Computed values

TiNb2Te4Se2 (#160) by r2SCAN+rVV10 → ΔE_hull 78 meV per atom, atomisation energy per atom 4.50 eV/atom, N(E_F) 0.44 per eV per atom, γ_bare 9.45 mJ/(mol K²), ρ 6.46 g/cm³, SOC-corrected formation energy -0.734 eV/atom